DFT results

francium yttrium telluride FrYTe₂ (space group P6₃/mmc) by r²SCAN+SOC => unit cell volume (Z = 2) 324.7 Å³, volume per atom 40.58 Å³
intermetallic Hf₃Ga₅ (space group Pmmm) by PBEsol => unit cell volume (Z = 1) 139.0 Å³, volume per atom 17.37 Å³